DFT results

crystal	symmetry	method	total magnetic moment per formula unit [μB]
Na6RhF12	P-1	DFT (r2SCAN)	3.00
MnPO3F	P-3m1	r2SCAN+rVV10	0.00